Simulation summary

[r2SCAN+rVV10] Ti4Ni2O (space group Fd-3m): unit cell volume (112 atoms) = 1422 Å³
[PBE] KAg2SbS3 (space group P-1, No. 2): cell volume = 727.4 Å³, number of formula units Z = 4